Q: What does r²SCAN+rVV10 give for TiV2Se4S2 (P3m1)?
A: The magnetisation is 0.12 T and the spin polarisation at Fermi level is 7 %.